Pr3WO6(BO3) (space group P6_3), Pr_W + W_Pr antisite pair, charge: 0
functional: r²SCAN
energy to exchange two nearby atoms: 5.74 eV

Al4SiC4 (space group P63mc), Al and Si on each other's sites, charge: 0
functional: r²SCAN
energy to exchange two nearby atoms: -0.82 eV

Pb4ZrTi3O12 (space group I4mm), Ti and Zr on each other's sites, charge: 0
functional: r²SCAN
energy to exchange two nearby atoms: -0.12 eV

NaZnZr2F11 (space group C2/m), Na and Zn on each other's sites, charge: 0
functional: r²SCAN
energy to exchange two nearby atoms: 0.74 eV